DFT results

Formula, Space group, Theory, Result
Mg3Rh4Bi, R-3m, DFT-r2SCAN, absorptive part of the interband relative permittivity at 3 eV 10; absorptive part of the interband relative permittivity at 5 eV 7.7
Pt9ZnSn2, P4/mmm, DFT-r2SCAN, absorptive part of the interband relative permittivity at 0.5 eV 28; absorptive part of the interband relative permittivity at 0.75 eV 24; absorptive part of the interband relative permittivity at 1 eV 31; absorptive part of the interband relative permittivity at 1.25 eV 33; absorptive part of the interband relative permittivity at 1.5 eV 40; absorptive part of the interband relative permittivity at 2 eV 43
Zr5As3S, P6_3/mcm, DFT-r2SCAN, absorptive part of the interband relative permittivity at 0.5 eV 64; absorptive part of the interband relative permittivity at 0.75 eV 41; absorptive part of the interband relative permittivity at 1 eV 30; absorptive part of the interband relative permittivity at 1.25 eV 35; absorptive part of the interband relative permittivity at 1.5 eV 39; absorptive part of the interband relative permittivity at 2 eV 22
ordered Hf0.625Zr0.375, Pmm2, DFT-r2SCAN, absorptive part of the interband relative permittivity at 0.5 eV 21; absorptive part of the interband relative permittivity at 0.75 eV 42; absorptive part of the interband relative permittivity at 1 eV 45; absorptive part of the interband relative permittivity at 1.25 eV 31; absorptive part of the interband relative permittivity at 1.5 eV 29; absorptive part of the interband relative permittivity at 2 eV 30
Yb5Pt3, P6_3/mcm, DFT-r2SCAN, absorptive part of the interband relative permittivity at 3 eV 7.8; absorptive part of the interband relative permittivity at 5 eV 6.6
Pd6Au5Ge, Immm, DFT-r2SCAN, absorptive part of the interband relative permittivity at 3 eV 9.4; absorptive part of the interband relative permittivity at 5 eV 5.9
Ca3Au2Zn4, C2/m, DFT-r2SCAN, absorptive part of the interband relative permittivity at 0.5 eV 67; absorptive part of the interband relative permittivity at 0.75 eV 25; absorptive part of the interband relative permittivity at 1 eV 12; absorptive part of the interband relative permittivity at 1.25 eV 15; absorptive part of the interband relative permittivity at 1.5 eV 17; absorptive part of the interband relative permittivity at 2 eV 8.1
Y3Ag4SnS8, R-3m, DFT-r2SCAN, absorptive part of the interband relative permittivity at 3 eV 3.5; absorptive part of the interband relative permittivity at 5 eV 9.6
Sc2Ni2Zn3, C2/m, DFT-r2SCAN, absorptive part of the interband relative permittivity at 3 eV 14; absorptive part of the interband relative permittivity at 5 eV 6.6
ZnInAl, Pm, DFT-r2SCAN, absorptive part of the interband relative permittivity at 3 eV 12; absorptive part of the interband relative permittivity at 5 eV 2.0
SrAcGa3, Cmcm, DFT-r2SCAN, absorptive part of the interband relative permittivity at 0.5 eV 20; absorptive part of the interband relative permittivity at 0.75 eV 21; absorptive part of the interband relative permittivity at 1 eV 22; absorptive part of the interband relative permittivity at 1.25 eV 21; absorptive part of the interband relative permittivity at 1.5 eV 17; absorptive part of the interband relative permittivity at 2 eV 18
PdCuSb4, P2_1/c, DFT-r2SCAN, absorptive part of the interband relative permittivity at 0.5 eV 60; absorptive part of the interband relative permittivity at 0.75 eV 44; absorptive part of the interband relative permittivity at 1 eV 53; absorptive part of the interband relative permittivity at 1.25 eV 49; absorptive part of the interband relative permittivity at 1.5 eV 45; absorptive part of the interband relative permittivity at 2 eV 31
NiSnP, P21/c, DFT-r2SCAN, absorptive part of the interband relative permittivity at 3 eV 24; absorptive part of the interband relative permittivity at 5 eV 9.5
La4PtAg3, P4/mmm, DFT-r2SCAN, absorptive part of the interband relative permittivity at 0.5 eV 63; absorptive part of the interband relative permittivity at 0.75 eV 29; absorptive part of the interband relative permittivity at 1 eV 18; absorptive part of the interband relative permittivity at 1.25 eV 14; absorptive part of the interband relative permittivity at 1.5 eV 14; absorptive part of the interband relative permittivity at 2 eV 12
NbCuSi2, P4/nmm, DFT-r2SCAN, absorptive part of the interband relative permittivity at 3 eV 21; absorptive part of the interband relative permittivity at 5 eV 17
Ti2TaGe, P4/mmm, DFT-r2SCAN, absorptive part of the interband relative permittivity at 3 eV 16; absorptive part of the interband relative permittivity at 5 eV 10
LaNiGa2Al4, P4/mmm, DFT-r2SCAN, absorptive part of the interband relative permittivity at 0.5 eV 44; absorptive part of the interband relative permittivity at 0.75 eV 40; absorptive part of the interband relative permittivity at 1 eV 29; absorptive part of the interband relative permittivity at 1.25 eV 27; absorptive part of the interband relative permittivity at 1.5 eV 26; absorptive part of the interband relative permittivity at 2 eV 20
Y2Mo2Ge2C, C2/m, DFT-r2SCAN, absorptive part of the interband relative permittivity at 3 eV 14; absorptive part of the interband relative permittivity at 5 eV 10
ordered ScGa1.5Al0.5, Fmmm, DFT-r2SCAN, absorptive part of the interband relative permittivity at 0.5 eV 19; absorptive part of the interband relative permittivity at 0.75 eV 25; absorptive part of the interband relative permittivity at 1 eV 31; absorptive part of the interband relative permittivity at 1.25 eV 31; absorptive part of the interband relative permittivity at 1.5 eV 27; absorptive part of the interband relative permittivity at 2 eV 21
Fe5Zn2Ga, I4/mmm, DFT-r2SCAN, absorptive part of the interband relative permittivity at 3 eV 11; absorptive part of the interband relative permittivity at 5 eV 7.4
Ca2In3Sn, Pmm2, DFT-r2SCAN, absorptive part of the interband relative permittivity at 0.5 eV 71; absorptive part of the interband relative permittivity at 0.75 eV 33; absorptive part of the interband relative permittivity at 1 eV 31; absorptive part of the interband relative permittivity at 1.25 eV 35; absorptive part of the interband relative permittivity at 1.5 eV 29; absorptive part of the interband relative permittivity at 2 eV 15
Sc4MgRu2Ga, R-3m, DFT-r2SCAN, absorptive part of the interband relative permittivity at 3 eV 14; absorptive part of the interband relative permittivity at 5 eV 7.9
BaRuRhP2, I-4m2, DFT-r2SCAN, absorptive part of the interband relative permittivity at 0.5 eV 10; absorptive part of the interband relative permittivity at 0.75 eV 4.9; absorptive part of the interband relative permittivity at 1 eV 8.5; absorptive part of the interband relative permittivity at 1.25 eV 16; absorptive part of the interband relative permittivity at 1.5 eV 15; absorptive part of the interband relative permittivity at 2 eV 14
Ca4PdAg, C2/c, DFT-r2SCAN, absorptive part of the interband relative permittivity at 3 eV 2.9; absorptive part of the interband relative permittivity at 5 eV 2.8
SrSn2, P6_3mc, DFT-r2SCAN, absorptive part of the interband relative permittivity at 3 eV 22; absorptive part of the interband relative permittivity at 5 eV 3.8
CaCuAu11, C2/m, DFT-r2SCAN, absorptive part of the interband relative permittivity at 0.5 eV 93; absorptive part of the interband relative permittivity at 0.75 eV 53; absorptive part of the interband relative permittivity at 1 eV 37; absorptive part of the interband relative permittivity at 1.25 eV 26; absorptive part of the interband relative permittivity at 1.5 eV 17; absorptive part of the interband relative permittivity at 2 eV 8.9
La2Ir3Ga5, Ibam, DFT-r2SCAN, absorptive part of the interband relative permittivity at 0.5 eV 53; absorptive part of the interband relative permittivity at 0.75 eV 36; absorptive part of the interband relative permittivity at 1 eV 30; absorptive part of the interband relative permittivity at 1.25 eV 24; absorptive part of the interband relative permittivity at 1.5 eV 22; absorptive part of the interband relative permittivity at 2 eV 16
Ce2Ir5B2, R-3m, DFT-r2SCAN, absorptive part of the interband relative permittivity at 3 eV 20; absorptive part of the interband relative permittivity at 5 eV 9.1
RuRh2PtGa4, R-3m, DFT-r2SCAN, absorptive part of the interband relative permittivity at 0.5 eV 27; absorptive part of the interband relative permittivity at 0.75 eV 33; absorptive part of the interband relative permittivity at 1 eV 29; absorptive part of the interband relative permittivity at 1.25 eV 23; absorptive part of the interband relative permittivity at 1.5 eV 18; absorptive part of the interband relative permittivity at 2 eV 22
Y2NiSn3, Cm, DFT-r2SCAN, absorptive part of the interband relative permittivity at 0.5 eV 79; absorptive part of the interband relative permittivity at 0.75 eV 49; absorptive part of the interband relative permittivity at 1 eV 36; absorptive part of the interband relative permittivity at 1.25 eV 28; absorptive part of the interband relative permittivity at 1.5 eV 27; absorptive part of the interband relative permittivity at 2 eV 22
Rb2PtI5, Cmmm, r2SCAN+rVV10, absorptive part of the interband relative permittivity at 0.5 eV 0.21; absorptive part of the interband relative permittivity at 0.75 eV 0.09; absorptive part of the interband relative permittivity at 1 eV 0.07; absorptive part of the interband relative permittivity at 1.25 eV 0.13; absorptive part of the interband relative permittivity at 1.5 eV 0.35; absorptive part of the interband relative permittivity at 2 eV 2.8
YScS, P3m1, DFT-r2SCAN, absorptive part of the interband relative permittivity at 0.5 eV 38; absorptive part of the interband relative permittivity at 0.75 eV 31; absorptive part of the interband relative permittivity at 1 eV 29; absorptive part of the interband relative permittivity at 1.25 eV 23; absorptive part of the interband relative permittivity at 1.5 eV 13; absorptive part of the interband relative permittivity at 2 eV 11